Ho₆RhBi₂ (P6̄2m, hexagonal) | r2SCAN+rVV10 | site moments without 4f moments (Rh): 0.16 μB
Tb₇FeI₁₂ (R3̄, rhombohedral) | r2SCAN+rVV10 | site moments without 4f moments (Fe): -0.64 μB
double perovskite Nd₂NiMnO₆ | r2SCAN+U | site moments without 4f moments (Ni): 1.65 μB | site moments without 4f moments (Mn): 2.73 μB
RaSm₂Mn₂O₇ (I4/mmm, tetragonal) | r2SCAN+U | site moments without 4f moments (Mn): 3.49 μB
NdMn₃V₄O₁₂ (R3̄, rhombohedral) | r2SCAN+U | site moments without 4f moments (Mn): 3.65 μB